Calculated properties

Crystal, Space group, Method, Result
triclinic C₁₀H₁₁ClN₃O₄P, #2, r2SCAN+rVV10, EFG tensor eigenvalue Vzz for P -4.66 ×10²¹ V/m²; asymmetry parameter η of the P EFG tensor 0.15; EFG tensor eigenvalue Vzz for Cl 34.4 ×10²¹ V/m²; asymmetry parameter η of the Cl EFG tensor 0.12; absolute value of the nuclear quadrupole coupling constant of chlorine 68.0 MHz; position of the highest-frequency peak in the chlorine NQR spectrum 34.1 MHz
orthorhombic CsSi₃O₇H, #19, DFT-r2SCAN, EFG tensor eigenvalue Vzz for Cs -9.13 ×10²¹ V/m²; asymmetry parameter η of the Cs EFG tensor 0.35; absolute value of the nuclear quadrupole coupling constant of cesium 0.757 MHz; position of the highest-frequency peak in the cesium NQR spectrum 0.160 MHz; EFG tensor eigenvalue Vzz for H 1.35 ×10²¹ V/m²; asymmetry parameter η of the H EFG tensor 0.13
trigonal lead manganese iridium oxide PbMnIrO₆, #163, r2SCAN+U, EFG tensor eigenvalue Vzz for O -6.56 ×10²¹ V/m²; asymmetry parameter η of the O EFG tensor 0.56; absolute value of the nuclear quadrupole coupling constant of oxygen 4.06 MHz; position of the highest-frequency peak in the oxygen NQR spectrum 1.16 MHz
tetragonal yttrium scandium selenide Y₄ScSe₅, #139, DFT-r2SCAN, EFG tensor eigenvalue Vzz for Sc -1.36 ×10²¹ V/m²; asymmetry parameter η of the Sc EFG tensor 0.00; absolute value of the nuclear quadrupole coupling constant of scandium 7.23 MHz; position of the highest-frequency peak in the scandium NQR spectrum 1.55 MHz
tetragonal cobalt iron chloride CoFeCl₄, #112, r2SCAN+U+rVV10, EFG tensor eigenvalue Vzz for Co -0.63 ×10²¹ V/m²; asymmetry parameter η of the Co EFG tensor 0.00; absolute value of the nuclear quadrupole coupling constant of cobalt 6.41 MHz; position of the highest-frequency peak in the cobalt NQR spectrum 1.37 MHz; EFG tensor eigenvalue Vzz for Fe 18.2 ×10²¹ V/m²; asymmetry parameter η of the Fe EFG tensor 0.51
tetragonal strontium nickel tin arsenide Sr₂Ni₄SnAs₃, #115, DFT-r2SCAN, EFG tensor eigenvalue Vzz for Sr -2.05 ×10²¹ V/m²; asymmetry parameter η of the Sr EFG tensor 0.92; absolute value of the nuclear quadrupole coupling constant of strontium 15.2 MHz; position of the highest-frequency peak in the strontium NQR spectrum 2.34 MHz; EFG tensor eigenvalue Vzz for Sn -22.5 ×10²¹ V/m²; asymmetry parameter η of the Sn EFG tensor 0.00
Hf5Sn3, P63/mcm, DFT-r2SCAN, EFG tensor eigenvalue Vzz for Sn 10.4 ×10²¹ V/m²; asymmetry parameter η of the Sn EFG tensor 0.92
tetragonal CaLa₄Pt₄ intermetallic, #87, DFT-r2SCAN, EFG tensor eigenvalue Vzz for Ca 3.70 ×10²¹ V/m²; asymmetry parameter η of the Ca EFG tensor 0.00; absolute value of the nuclear quadrupole coupling constant of calcium 3.65 MHz; position of the highest-frequency peak in the calcium NQR spectrum 0.783 MHz; EFG tensor eigenvalue Vzz for La 5.34 ×10²¹ V/m²; asymmetry parameter η of the La EFG tensor 0.05
hexagonal W₃Te₂Se₄, #187, r2SCAN+rVV10, EFG tensor eigenvalue Vzz for Te -14.6 ×10²¹ V/m²; asymmetry parameter η of the Te EFG tensor 0.00
orthorhombic Y₃BSe₂, #70, DFT-r2SCAN, EFG tensor eigenvalue Vzz for B 0.04 ×10²¹ V/m²
monoclinic Ba₂GeO₄, #14, DFT-r2SCAN, EFG tensor eigenvalue Vzz for Ge 2.69 ×10²¹ V/m²; asymmetry parameter η of the Ge EFG tensor 0.54; absolute value of the nuclear quadrupole coupling constant of germanium 12.7 MHz; position of the highest-frequency peak in the germanium NQR spectrum 2.07 MHz
cubic Y₁₂Fe₆Sn intermetallic, #204, DFT-r2SCAN, EFG tensor eigenvalue Vzz for Y -6.42 ×10²¹ V/m²; asymmetry parameter η of the Y EFG tensor 0.27; EFG tensor eigenvalue Vzz for Fe -5.10 ×10²¹ V/m²; asymmetry parameter η of the Fe EFG tensor 0.25; EFG tensor eigenvalue Vzz for Sn 0.00 ×10²¹ V/m²
cubic francium lithium americium bromide Fr₂LiAmBr₆, #225, r2SCAN+rVV10, EFG tensor eigenvalue Vzz for Fr -0.63 ×10²¹ V/m²; asymmetry parameter η of the Fr EFG tensor 0.00; EFG tensor eigenvalue Vzz for Li 0.00 ×10²¹ V/m²; EFG tensor eigenvalue Vzz for Br 9.52 ×10²¹ V/m²; asymmetry parameter η of the Br EFG tensor 0.15; absolute value of the nuclear quadrupole coupling constant of bromine 71.1 MHz
tetragonal YRhIn₄Ga intermetallic, #123, DFT-r2SCAN, EFG tensor eigenvalue Vzz for Y -1.00 ×10²¹ V/m²; asymmetry parameter η of the Y EFG tensor 0.00; EFG tensor eigenvalue Vzz for In 19.7 ×10²¹ V/m²; asymmetry parameter η of the In EFG tensor 0.55; absolute value of the nuclear quadrupole coupling constant of indium 369 MHz; position of the highest-frequency peak in the indium NQR spectrum 59.9 MHz
orthorhombic hafnium gallium silicide HfGaSi, #63, DFT-r2SCAN, EFG tensor eigenvalue Vzz for Hf -2.29 ×10²¹ V/m²; asymmetry parameter η of the Hf EFG tensor 0.99; absolute value of the nuclear quadrupole coupling constant of hafnium 187 MHz; position of the highest-frequency peak in the hafnium NQR spectrum 35.8 MHz; EFG tensor eigenvalue Vzz for Ga -3.20 ×10²¹ V/m²; asymmetry parameter η of the Ga EFG tensor 0.34
orthorhombic Mg₂AgAl intermetallic, #63, DFT-r2SCAN, EFG tensor eigenvalue Vzz for Mg -0.76 ×10²¹ V/m²; asymmetry parameter η of the Mg EFG tensor 0.53; absolute value of the nuclear quadrupole coupling constant of magnesium 3.64 MHz; position of the highest-frequency peak in the magnesium NQR spectrum 1.04 MHz; EFG tensor eigenvalue Vzz for Ag 1.06 ×10²¹ V/m²; asymmetry parameter η of the Ag EFG tensor 0.48